Computed values

When β-Ga2O3/β-Al1.25In0.5Ga0.25O3 on β-Al1.25In0.5Ga0.25O3(−201) is calculated with a dielectric-dependent hybrid+SOC (remark: this method failed a lab check: barrier for holes), the hole barrier from the first layer into the second is -0.054 eV.
When the (201) surface of V6CoNi [Pm-3] (no spin) is calculated with r2SCAN, the work function is 4.19 eV.
We ran r2SCAN+SOC on Co₂MnMo [P4/mmm] and found that its orbital moments (spins along c, Co) is 0.050 μB, its orbital moments (spins along a, Mo) is -0.019 μB and its orbital moments (spins along a, Co) is 0.050 μB.
When B₂PtRh₄ [Ima2] is calculated with r2SCAN, the resistivity times mean free path along worst axis is 13.0 ×10⁻¹⁶ Ω m².
When NSc₂Zr [Immm] is calculated with r2SCAN, the energy of formation is -1.02 eV per atom.
When a neutral vacancy on the terbium sublattice (V_Tb) in MnSe₄Tb₂ [Pnma] (Tb-rich) is calculated with r2SCAN, the defect formation energy is 8.13 eV.
When Ge₃Si [R3m] (+1% (0001) biaxial strain) is calculated with GFN1-xTB (tight binding), the volume is 24.1 Å³ per atom.
When Y5Al2Ge [I4/mcm] is calculated with r2SCAN, the net moment is 0.07 μB per atom.
We ran r2SCAN on Fe₅Si₄W [P4/mmm] and found that its lattice constant a is 2.717 Å, its lattice constant c is 14.45 Å, its density is 8.960 g/cm³ and its mean distance to the nearest neighbour is 2.360 Å.
We ran r2SCAN+U on FFeO [P4₂/m] and found that its net moment is 0.00 μB per atom.
When ScNi on top of InAlAs₂ (110) is calculated with r2SCAN with HSE06 band edges (remark: this method failed its lab check), the electron barrier is 0.15 eV and the hole barrier is 1.21 eV.
We ran r2SCAN on Pd4Cu5Al [P-1] and found that its elastic constant (C45) is 1.3 GPa, its elastic constant (C46) is 14.4 GPa and its elastic constant (C56) is 24.7 GPa.
When Ga3Al5P7As [R3m] is calculated with LDA (remark: doubtful: it includes the strain energy of another functional's geometry), the energy of formation is -0.51 eV per atom.
When CuPtSbSe₃ [P2₁2₁2₁] is calculated with r2SCAN+SOC, the valence spin splitting is 91 meV and the conduction spin splitting is 31 meV.
When Ba₂PPtRu [P4/nmm] is calculated with r2SCAN+rVV10, the reflectance (450 nm) is 39 %, the reflectance (550 nm) is 34 %, the reflectance (633 nm) is 31 % and the reflectance (650 nm) is 31 %.
When Ca₂MnO₆Pa [P2₁/c] is calculated with r2SCAN+U shifted to the HSE06 gap, the onset of direct absorption at 1 per μm is 3.65 eV, the calculated onset above band gap is 0.17 eV, the onset of direct absorption at 10 per μm is 4.58 eV, the direct absorption at 589 nm is 0.00 per μm and the efficiency of an ideal solar cell 0.5 μm thick by direct absorption is 0.5 %.
We ran r2SCAN with HSE06 band edges on Ge vacancy in Ca2Ge7O16 [P-4b2] (site 2d at 0 0.5 0.5) (remark: further charges may be stable) and found that its unpaired electrons (charge +2) is 0.00, its unpaired electrons (charge +1) is 1, its unpaired electrons (charge 0) is 0.00, its unpaired electrons (charge -2) is 0.00 and its unpaired electrons (charge -4) is 0.00.
When I-42d CuGaS2(110) on Fd-3m Si(110) is calculated with r2SCAN+rVV10 with HSE06 band edges, the valence offset (film less substrate) is -0.696 eV and the conduction offset (film less substrate) is 0.372 eV.
We ran r2SCAN on AgSb3 [R-3m] and found that its density of states within about 0.4 eV of the Fermi level is 0.466 states/eV per atom.
When Ca₆InZn₅ [Cmmm] is calculated with r2SCAN, the unscreened plasma energy of free electrons is 4.80 eV, the least unscreened plasma energy over polarisations is 4.49 eV, the lowest plasmon is 11.47 eV, the plasmonic quality −ε1/ε2 at 633 nm is 0.24, the sunlight absorbed by an opaque piece is 31 % and the daylight through a 10 nm film is 35 %.
We ran r2SCAN on P₂S₆Sr₂ [P2₁/c] and found that its volume is 24.2 Å³ per atom.
We ran EAM (force field) on AgCo₂Cu₄ [R3m] and found that its shear modulus (Hill average) is 34.90 GPa, its Young's modulus (Hill average) is 95.81 GPa, its elastic constant C11 is 183.7 GPa, its elastic constant C12 is 98.39 GPa, its elastic constant C13 is 83.04 GPa and its elastic constant C33 is 236.8 GPa.
When Bi₃Br₄S₄Sb [P1] (-1.2% (100) biaxial strain) is calculated with TASK, the calculated band gap is 2.45 eV.
When BaCu₂Se₄Sn [Ama2] is calculated with r2SCAN+rVV10, the electrons per atom (filled shells, Sn 5p) is 2.1, the electrons per atom (filled shells, Se 4p) is 4.9 and the band centre from the valence band top (filled shells, Se 4p) is -3.19 eV.
When CaMgRb₂Sb₂ [P4̄m2] is calculated with PBEsol, the shear modulus (Hill average) is 11.98 GPa, the Young's modulus (Hill average) is 30.23 GPa, the elastic constant C11 is 43.90 GPa, the elastic constant C12 is 9.26 GPa and the elastic constant C13 is 13.25 GPa.
We ran r2SCAN+rVV10 on the (310) facet of La₅Te₄Zn [I4/m] (La5Te4Zn-terminated, with La5Te4Zn beneath) and found that its tensile surface stress averaged over directions is 1.0 N/m.
When CrRh₂Ru [I4/mmm] is calculated with r2SCAN, the interband ε2 (0.5 eV) is 78, the interband ε2 (0.75 eV) is 79, the interband ε2 (1 eV) is 78, the interband ε2 (1.25 eV) is 77, the interband ε2 (1.5 eV) is 72 and the interband ε2 (2 eV) is 42.
When F₈Mn₃Zn [C222] is calculated with r2SCAN+U shifted to the HSE06 gap, the refractive index at long wavelengths is 1.45, the electronic permittivity is 2.10, the refractive index at 589 nm is 1.46, the birefringence at long wavelengths is 0.027, the birefringence at 589 nm is 0.029 and the Abbe number is 70.
When SiW [P2₁3] is calculated with r2SCAN, the mean Bader charge (W) is 0.26 e and the mean Bader charge (Si) is -0.26 e.
When ScZr2TiO [P4/mmm] is calculated with r2SCAN, the volume is 17.8 Å³ per atom.
When Sr6RhAu3 [P21/c] is calculated with r2SCAN, the states at the Fermi level is 0.46 per eV per atom.
We ran r2SCAN on GaSnV [Pnma] and found that its net moment is 0.00 μB per atom.